DFT results

- trigonal InB2NSb2 in P3m1: PET-MAD-S 1.6 (machine-learned potential) cell volume 105.5 Å³, number of formula units Z 1
- cubic Ti6Fe7Ga8Al8 in Fm-3m: PBE cell volume (Z = 4) 1682 Å³
- 3R-CuAlO2: PBEsol cell volume (hexagonal axes) 118.9 Å³, number of formula units Z 3
- cubic MnPtSb in F-43m: PET-OMat-S (machine-learned potential) cell volume (12 atoms) 241.7 Å³, volume per atom 20.14 Å³
- orthorhombic TaVPt6 in Cmmm: MS-PBEl cell volume 238.6 Å³, number of atoms in the cell 16, volume per atom 14.91 Å³
- tetragonal BaTiO3: revPBE cell volume 69.25 Å³, number of atoms in the cell 5, volume per atom 13.85 Å³
- orthorhombic Ba3SiS5 in Pnma: r2SCAN cell volume 986.4 Å³, number of atoms in the cell 36
- rhombohedral GaIn4As3Sb2 in R3m: HSE06 cell volume (hexagonal axes) 896.3 Å³, number of formula units Z 3, volume per atom 29.88 Å³